DFT results

Within r2SCAN, Fe<sub>2</sub>OCl<sub>4</sub> (C2/m) is found to have a unit cell volume of 312.6 Å³, a number of atoms in the cell of 14 and a volume per atom of 22.33 Å³.